cubic FeW₃ (Fm3̄m) by DFT-PBEsol (remark: not the ground state) → unit cell volume (Z = 4) 233.3 Å³
MgTiZnGa (Pmmm) by PET-OMat-S (machine-learned potential) → volume of the unit cell (Z = 1) 65.68 Å³